DFT results

| compound | space group | theory | result |
|---|---|---|---|
| BiRh₂AsTe₂ | #4 | r2SCAN+rVV10 | cell volume (12 atoms) 258.6 Å³ |
| HfCoAs | #129 | DFT-r2SCAN | conventional cell volume (Z = 2) 89.82 Å³; volume per atom 14.97 Å³ |
| PbGe₄S₂Se₃ | #160 | DFT-PBEsol | cell volume (hexagonal axes, 30 atoms) 659.6 Å³ |
| Au₃In₂ | #164 | MACE-MPA-0 (machine-learned potential) | unit cell volume 110.5 Å³; number of atoms in the cell 5 |
| CaNiPaS₄ | #11 | DFT-r2SCAN | unit cell volume 277.3 Å³; number of formula units Z 2 |
| RuFe₂ZnC | #123 | WC | unit-cell volume 56.34 Å³; number of formula units Z 1 |
| yttrium oxide | #56 | DFT-PBEsol | cell volume 288.6 Å³; number of formula units Z 4 |
| Zr₃Mn₂ | #139 | DFT-r2SCAN | unit-cell volume 197.8 Å³; number of atoms in the cell 10; volume per atom 19.78 Å³ |
| Rh₁₄SiGe | #42 | GFN1-xTB (tight binding) | unit cell volume (64 atoms) 908.6 Å³; volume per atom 14.20 Å³ |
| LiMn₂S₄ | #227 | DFT-PBE | volume of the unit cell 961.8 Å³; number of formula units Z 8; volume per atom 17.18 Å³ |
| BaTiAs₂ | #129 | DFT-r2SCAN | unit cell volume 222.8 Å³; number of atoms in the cell 8; volume per atom 27.85 Å³ |
| CoAuB₂ | #38 | DFT-PBE | conventional cell volume 82.76 Å³; number of atoms in the cell 8 |
| Hf₂NO | #166 | DFT (LDA) | cell volume V (hexagonal axes, Z = 3) 134.1 Å³; volume per atom 11.17 Å³ |
| bismuth arsenate | #88 | r2SCAN+rVV10 | unit cell volume (24 atoms) 300.7 Å³ |
| SrGa₅ | #191 | MACE-MPA-0 (machine-learned potential) | conventional cell volume (6 atoms) 131.2 Å³ |
| MnNiInSn | F-43m | AM05 | unit cell volume (Z = 4) 276.2 Å³; volume per atom 17.26 Å³ |
| LaLuY₂O₆ | #156 | DFT-PBE | unit-cell volume (Z = 1) 141.9 Å³ |
| LaMoN₃ | #15 | DFT-r2SCAN | cell volume V 652.8 Å³; number of formula units Z 8 |
| HgZn2In4Se9 | P1 | r2SCAN+rVV10 | cell volume (16 atoms) 432.3 Å³ |
| NbNi2Al8 | Immm | PET-OMAD-S (machine-learned potential) | cell volume V (Z = 2) 323.9 Å³ |
| Cd2SeTe | R3m | DFT-PBEsol | cell volume (hexagonal axes) 373.9 Å³; number of formula units Z 3; volume per atom 31.16 Å³ |
| USi2 | I41/amd | DFT-r2SCAN | volume of the unit cell 224.5 Å³; number of atoms in the cell 12; volume per atom 18.71 Å³ |
| Ba₅SrO₆ | #12 | DFT-r2SCAN | unit cell volume (24 atoms) 494.2 Å³ |
| Fr2CdSnTe4 | I-42m | r2SCAN+rVV10 | conventional cell volume 646.6 Å³; number of formula units Z 2 |
| Li₂InSi | #216 | DFT-r2SCAN | unit cell volume (Z = 4) 288.8 Å³; volume per atom 18.05 Å³ |
| Sc6RhO12 | R-3 | DFT-r2SCAN | volume of the unit cell (hexagonal axes) 641.2 Å³; number of formula units Z 3; volume per atom 11.25 Å³ |
| MnPd₂O₆ | #6 | r2SCAN+U | conventional cell volume 196.9 Å³; number of formula units Z 2 |
| Sn2CGe | Pmn21 | DFT-r2SCAN | volume of the unit cell (8 atoms) 173.0 Å³ |
| GaSn | I-4m2 | DFT (LDA) | volume of the unit cell (Z = 2) 88.10 Å³ |
| La₄Mg | #139 | DFT-r2SCAN | cell volume V (10 atoms) 358.3 Å³ |
| chalcopyrite silver gallium selenide | - | HSEsol | volume of the unit cell (Z = 4) 386.2 Å³; volume per atom 24.14 Å³ |
| CCl₃F₃Si | #12 | HSE06+D3 | volume of the conventional unit cell 704.7 Å³; number of atoms in the cell 32 |